Calculated properties

[DFT-r2SCAN] BaY₂O₄ (Pnma): thermal pressure at 300 K (a) = 3.5 MPa/K, thermal pressure at 300 K (b) = 3.7 MPa/K, thermal pressure at 300 K (c) = 3.3 MPa/K
[DFT-r2SCAN] BiTaO₄ (Pnna): thermal pressure at 300 K (a) = 1.3 MPa/K, thermal pressure at 300 K (b) = 0.92 MPa/K, thermal pressure at 300 K (c) = 0.96 MPa/K